First-principles data

Ta2Co2Ag in #127; r2SCAN+rVV10; cell volume 144.2 Å³; number of atoms in the cell 10
CrFeB2 in #38; r2SCAN; cell volume (Z = 2) 65.76 Å³
LuFeBe4 in #187; r2SCAN; unit cell volume 70.86 Å³; number of atoms in the cell 6
Ca7Sn16TcO32 in Cm; r2SCAN; volume of the conventional unit cell (112 atoms) 1716 Å³
AlB2-type ScZn2; LDA; volume of the unit cell 47.98 Å³; number of formula units Z 1
LiInAlP2 in R-3m; r2SCAN; cell volume (hexagonal axes) 624.3 Å³; number of atoms in the cell 30
CrB-type NbB in #63; PET-OMAD-S (machine-learned potential); cell volume (8 atoms) 89.89 Å³; volume per atom 11.24 Å³
breithauptite (NiSb); PBE; volume of the conventional unit cell (Z = 2) 70.56 Å³
InSe in #2; LDA; cell volume V 98.73 Å³; number of atoms in the cell 4; volume per atom 24.68 Å³
Cu3I2Cl in #12; r2SCAN+rVV10; unit-cell volume 585.1 Å³; number of formula units Z 4; volume per atom 24.38 Å³
GeSi7 in P-4m2; GFN1-xTB (tight binding); volume of the unit cell 178.0 Å³; number of formula units Z 1
ZnInGaSnN4 in Pm; GAM; cell volume V (Z = 1) 115.3 Å³; volume per atom 14.41 Å³